First-principles data

Crystal  Space group  Method  Result
Zr2Co2Pb  P4/mbm  r2SCAN  cell volume V 179.2 Å³; number of atoms in the cell 10
LiFeS2  P-3m1  LDA  cell volume V 53.33 Å³; number of atoms in the cell 4
Hg3CdS2Se2  Cmm2  LAK  cell volume V 467.9 Å³; number of formula units Z 2
Mg3ZnSeTe3  Cm  r2SCAN  cell volume V 489.0 Å³; number of formula units Z 2
Mg2AlO4  I4/mmm  PBEsol  cell volume V (Z = 2) 138.7 Å³
BaMg2WN4  I-42m  r2SCAN  cell volume V (16 atoms) 236.3 Å³
ordered Cd0.5Hg0.5S  R3m  PBE  cell volume V (hexagonal axes) 317.3 Å³; number of atoms in the cell 12
Y2NiIr3P4  P-4m2  r2SCAN  cell volume V (Z = 1) 158.3 Å³